HSE06 run on Sr14Al8Ge3 (R-3), (10-11) surface, ending in Sr2Al (out of Sr3Al2) over Al, from the bulk band edges finished: valence band maximum below the vacuum level = 3.14 eV
r²SCAN run on In₄IrSc₅ (P4/mmm), (110)-oriented surface, 6.7 Å thin film (remark: doubtful: a missing or small moment may come from starting with too little spin, or none) finished: magnetic moment per atom = 0.03 μB per atom
r²SCAN run on Cd₂Ca (Imma) finished: elastic constant C11 = 88.4 GPa, elastic constant C12 = 23.9 GPa, elastic constant C13 = 31.1 GPa, elastic constant C22 = 49.1 GPa, elastic constant C23 = 37.8 GPa, elastic constant C33 = 67.4 GPa
r2SCAN with HSE06 band edges run on Ti3GeO8 (C222), interstitial H (remark: further charges may be stable) finished: no-phonon line energy for hole trapping by the defect in charge state 0 = 3.70 eV, relaxation energy for hole capture in charge state 0 = 0.67 eV, mean phonon energy ħω for hole capture at q = 0 = 91 meV, lower-bound estimate of the Huang–Rhys parameter S for hole trapping in charge state 0 = 7.4, classical NMP hole-capture barrier (initial charge state 0) = 3.43 eV, PL peak position for radiative hole capture by the 0 charge state = 3.03 eV